Within DFT (LDA), the (11-20) facet of tungsten dinitride [No. 181] (film 9.7 angstroms in thickness) is found to have an electron work function of 5.31 eV.
The (010) facet of Nb2BN [No. 63] (N-terminated, with Nb beneath) was studied in DFT (r2SCAN), where its electron work function equals 2.85 eV.
The (100) facet of MgZn2Al2 [No. 139] (film 7.7 angstroms in thickness) was studied in HSEsol (remark: doubtful), where its electron work function equals 4.11 eV.
The (01-12) facet of Sb8Te3 [No. 166] (Sb-terminated, with Te and Sb beneath) was studied in r2SCAN+rVV10, where its electron work function equals 4.37 eV.
Within DFT (PBEsol), the (112) facet of TiV5 [No. 2] is found to have an electron work function of 3.82 eV.
Within DFT (r2SCAN), the (201) facet of τ-manganese aluminum [No. 123] is found to have an electron work function of 4.28 eV.
Within DFT (r2SCAN), the (10-11) facet of TmCo4B [No. 191] (Co-terminated, with Co and 2 Co beneath) is found to have an electron work function of 4.61 eV.
Within DFT (r2SCAN), the (11-21) facet of C40 tantalum disilicide [No. 180] is found to have an electron work function of 4.40 eV. When TaSi2 (P6222) is measured, the work function is 4.71 eV (298 K).
Within DFT (PBEsol), a (0001)-oriented slab of iron (approximately 8 Å thick, with Ni on the outermost Fe sites) is found to have an electron work function of 5.03 eV.
The (10-10) surface of La5Ru19P12 [P-62m] (ending in Ru over P) was studied in DFT (r2SCAN), where its electron work function equals 3.88 eV.
The (110) facet of Ti3Te [No. 82] (Ti-terminated, with Ti and Ti beneath) was studied in DFT (r2SCAN), where its electron work function equals 3.29 eV.
The (010) surface of La3Mg2Au3Sn [Amm2] (ending in half a plane of Mg over Au) was studied in DFT (r2SCAN), where its electron work function equals 3.38 eV.
Within DFT (PBEsol), the (110) facet of A15 Mo3Ge is found to have an electron work function of 4.60 eV.
Within DFT (r2SCAN), the (111) facet of Y2RuIr [No. 123] is found to have an electron work function of 3.53 eV.
The (001) facet of SrPdAgGe2 [No. 119] (terminated by half a plane of Sr, with Ge beneath) was studied in DFT (r2SCAN), where its electron work function equals 2.06 eV.
The (100) facet of LaBi2Sb2 [No. 63] (film 9.0 angstroms in thickness) was studied in DFT (PBEsol), where its electron work function equals 3.82 eV.
The (3-1-21) surface of PtTe6 [R-3] was studied in r2SCAN+rVV10, where its electron work function equals 5.05 eV.
The (112) facet of MnAu [No. 123] was studied in DFT (r2SCAN), where its electron work function equals 4.14 eV.
Within hybrid DFT (HSE06), the (100) facet of Hf2PdSi2 [No. 12] (film 13.4 angstroms in thickness) is found to have an electron work function of 4.09 eV.
Within DFT (r2SCAN), the (010) facet of TaV4B6 [No. 65] (V-terminated, with B and B beneath) is found to have an electron work function of 3.54 eV.
Within DFT (r2SCAN), the (010) surface of HfTi2O [Cmmm] (ending in Ti over Ti) is found to have an electron work function of 3.48 eV.
Within DFT (r2SCAN), the (10-10) facet of La2Rh3Ge [No. 194] (film 9.7 angstroms in thickness) is found to have an electron work function of 2.85 eV.
Within DFT (r2SCAN), the (100) facet of La2NiRhGe4 [No. 38] (LaNiGe2-terminated, with LaRhGe2 beneath) is found to have an electron work function of 3.85 eV.
The (10-10) facet of Ni2In-type MnNiGe (terminated by half a plane of Mn, with NiGe beneath) was studied in DFT (r2SCAN), where its electron work function equals 4.27 eV.